Calculated properties

Sr2CaO3 (P-3m1) by GGA-PBEsol => unit-cell volume (6 atoms) 94.77 Å³
CdHg2Zn3Te6 (Cm) by Stillinger-Weber (force field) => unit-cell volume 743.2 Å³, number of atoms in the cell 24
Fe3GaAlB3 (Pmma) by r²SCAN => unit-cell volume 155.4 Å³, number of formula units Z 2
FePt2Mn (Pmmm) by PET-OMat-S (machine-learned potential) (remark: not the ground state) => unit-cell volume 57.80 Å³, number of formula units Z 1
SnAsS (P-3m1) by r²SCAN+rVV10 => unit-cell volume (6 atoms) 146.6 Å³
Zr4NbC5 (I4/mmm) by r²SCAN => unit-cell volume (20 atoms) 253.4 Å³, volume per atom 12.67 Å³
Ba2NiPtO6 (P-3m1) by r²SCAN+rVV10 => unit-cell volume (Z = 1) 140.4 Å³, volume per atom 14.04 Å³
Ni2W2Si3Ge (P4mm) by optPBE-vdW => unit-cell volume (8 atoms) 108.6 Å³
CsIr2Sb2 (I4/mmm) by r²SCAN+rVV10 => unit-cell volume 272.7 Å³, number of formula units Z 2
ferroelectric lithium tantalate (R3c) by PET-OMat-S+D3(BJ) (machine-learned potential) => unit-cell volume (hexagonal axes, 30 atoms) 316.4 Å³, volume per atom 10.55 Å³
MnPdAl (P4/mmm) by r²SCAN => unit-cell volume 87.60 Å³, number of atoms in the cell 6
Y10PN (P2/m) by r²SCAN => unit-cell volume 351.2 Å³, number of formula units Z 1
Hf6VSb2 (P-62m) by GGA-PBEsol => unit-cell volume (9 atoms) 184.5 Å³
Ag2CdGeS4 (Pc) by r²SCAN+rVV10 => unit-cell volume (16 atoms) 362.7 Å³
LaZnGe (Cmcm) by HSE => unit-cell volume (12 atoms) 279.0 Å³, volume per atom 23.25 Å³
B2 TiRu (Pm-3m) by r²SCAN => unit-cell volume 28.84 Å³, number of atoms in the cell 2
Mg4Al6O12S (I-43m) by GGA-PBE => unit-cell volume 640.4 Å³, number of formula units Z 2
orthorhombic SiAs2 (Pbam) by r²SCAN => unit-cell volume 593.5 Å³, number of atoms in the cell 24
ZnVO3 (Pnma) by r²SCAN => unit-cell volume 230.0 Å³, number of formula units Z 4
W5SiN6 (P3m1) by HISS+SOC => unit-cell volume (12 atoms) 132.1 Å³, volume per atom 11.01 Å³
Nb2TiCN2 (I4/mmm) by r²SCAN => unit-cell volume (Z = 2) 127.6 Å³, volume per atom 10.64 Å³
CuIn2GeO6 (Ibca) by r²SCAN => unit-cell volume (80 atoms) 920.8 Å³, volume per atom 11.51 Å³
RbOH·3H2O (P21/c) by r²SCAN+rVV10 => unit-cell volume 458.9 Å³, number of atoms in the cell 48, volume per atom 9.560 Å³
YAgOS (Pcca) by r²SCAN => unit-cell volume 277.6 Å³, number of atoms in the cell 16
SrCoRh4P2 (Immm) by PET-OMat-S (machine-learned potential) => unit-cell volume (16 atoms) 246.4 Å³
Rb2V4O11 (P2) by r²SCAN => unit-cell volume (Z = 1) 272.5 Å³
TiCo6Ge3Si3 (P3m1) by GGA-PBEsol => unit-cell volume (Z = 1) 155.2 Å³
MgHf2Zn (P4mm) by HSE => unit-cell volume 81.50 Å³, number of atoms in the cell 4
NbCuZn2 (P4/mmm) by r²SCAN => unit-cell volume 56.62 Å³, number of formula units Z 1, volume per atom 14.16 Å³
Be19SiN10S2 (P63/mmc) by r²SCAN => unit-cell volume (Z = 2) 504.3 Å³
Zn3WO5 (P1) by r²SCAN => unit-cell volume 649.6 Å³, number of formula units Z 6
RaCaScPO6 (F-43m) by r²SCAN => unit-cell volume 468.8 Å³, number of atoms in the cell 40